[r²SCAN+U] CaFe₁₅InSi₁₅O₄₈ in P1 (remark: the magnetic order is undecided): magnetic moment = 0.00 μB per formula unit
[r²SCAN+rVV10] ThTe₂Br₂ in C2/m: M_tot = 0.00 μB per formula unit